DFT results

## LuMgNO (P4/mmm), +2% biaxial strain in the (110) plane
TASK results
calculated bandgap: 1.84 eV